Calculated properties

formula  symmetry  method  remark  result
FeRhSe$_2$  P$\bar{4}$m2, No. 115  r²SCAN+D3(BJ)  -  unit cell volume (Z = 1) 76.42 Å³
AlTe  Fm$\bar{3}$m, No. 225  DFT-HSE06  -  cell volume 196.2 Å³; number of formula units Z 4
Ge$_2$Sb$_2$TeSe$_2$S$_2$  P$\bar{3}$m1, No. 164  HSE06+D3  -  cell volume 211.4 Å³; number of atoms in the cell 9
In$_5$GaAl$_2$N$_6$Sb$_2$  Pm, No. 6  DFT-r2SCAN  -  cell volume 274.5 Å³; number of formula units Z 1
MnRh2NiAl4  Cmmm  DFT-PBEsol  -  cell volume V 405.0 Å³; number of formula units Z 4; volume per atom 12.66 Å³
MgAs$_2$O$_6$  C2/c, No. 15  DFT-r2SCAN  -  unit cell volume (Z = 4) 460.8 Å³; volume per atom 12.80 Å³
Sr$_2$AsCl  R$\bar{3}$m, No. 166  DFT-r2SCAN  -  conventional cell volume (hexagonal axes, Z = 3) 375.6 Å³; volume per atom 31.30 Å³
Gd2CBr  P63/mmc  DFT-r2SCAN  -  cell volume (Z = 2) 172.5 Å³
Sc$_2$Ge$_2$S$_5$  P$\bar{3}$m1, No. 164  optB88-vdW  -  unit cell volume 190.8 Å³; number of formula units Z 1; volume per atom 21.20 Å³
Li3AcAsP  C2/m  r²SCAN+D3(BJ)-ATM  -  unit cell volume 467.0 Å³; number of formula units Z 4; volume per atom 19.46 Å³
GaAl$_3$N$_3$As  P3m1, No. 156  DFT-PBEsol  -  cell volume V (8 atoms) 104.6 Å³; volume per atom 13.08 Å³
In$_4$N$_3$P  P$\bar{4}$3m, No. 215  DFT-PBEsol  -  unit cell volume (Z = 1) 141.4 Å³; volume per atom 17.67 Å³
Heusler Ni$_2$MnSb  Fm$\bar{3}$m, No. 225  DFT-PBEsol  -  volume of the unit cell 212.3 Å³; number of formula units Z 4
Tl$_3$SbSe$_3$  R3m, No. 160  optB86b-vdW  -  unit cell volume (hexagonal axes) 642.2 Å³; number of formula units Z 3
Ba$_2$CoAl  R3m, No. 160  vdW-DF-cx  -  conventional cell volume (hexagonal axes) 385.7 Å³; number of formula units Z 3; volume per atom 32.14 Å³
ZnAl$_3$  I4/mmm, No. 139  DFT (LDA)  -  unit cell volume 123.0 Å³; number of atoms in the cell 8
BiSbCl4  P21  r²SCAN+rVV10  -  unit cell volume 350.4 Å³; number of formula units Z 2
Zr$_4$Ni$_4$LiAg  P4/m, No. 83  PET-OMat-S (machine-learned potential)  -  volume of the unit cell (Z = 1) 168.0 Å³; volume per atom 16.80 Å³
NaRb₂Sb₂Y  P4̄m2  r²SCAN+rVV10  -  unit cell volume 225.8 Å³; number of formula units Z 1; volume per atom 37.64 Å³
Y3Ta5C7  R3m  DFT-PBE  -  unit cell volume (hexagonal axes, Z = 3) 600.8 Å³
Pb$_2$ScTaO$_6$  P4/mmm, No. 123  DFT (LDA)  -  cell volume (10 atoms) 129.7 Å³; volume per atom 12.97 Å³
MgPbSi$_2$Sb$_4$  I$\bar{4}$, No. 82  AM05  doubtful: it relaxed to a cell whose proportions differ from the given one's by over 8%  volume of the conventional unit cell (Z = 2) 502.1 Å³
CoTe  Cmcm, No. 63  MACE-MPA-0 (machine-learned potential)  -  volume of the conventional unit cell (8 atoms) 141.5 Å³
Hf$_4$C$_3$N  Pm$\bar{3}$m, No. 221  PET-OMat-S (machine-learned potential)  -  unit cell volume (Z = 1) 98.44 Å³; volume per atom 12.31 Å³
RbTlF$_4$  Pbcm, No. 57  DFT-r2SCAN  -  volume of the conventional unit cell (Z = 4) 435.4 Å³
HfTiW2C3  Cm  DFT-PBEsol  -  unit-cell volume 164.7 Å³; number of formula units Z 2
Mg2Hg2SSe3  R3m  r²SCAN+rVV10  -  cell volume V (hexagonal axes) 638.4 Å³; number of formula units Z 3
W3Mo  Pm-3n  revPBE  -  unit cell volume 132.1 Å³; number of formula units Z 2
Ca$_4$Zn  I4/mmm, No. 139  SevenNet-0 (machine-learned potential)  -  unit cell volume 351.8 Å³; number of atoms in the cell 10
AlB2-type LuB$_2$  -  BLYP  -  conventional cell volume (Z = 1) 34.50 Å³
HfSnO$_4$  P2$_1$/m, No. 11  PET-OMat-S+D3(BJ) (machine-learned potential)  -  unit cell volume 140.4 Å³; number of formula units Z 2
LaOI  P4/nmm, No. 129  rev-vdW-DF2  -  volume of the unit cell (6 atoms) 157.0 Å³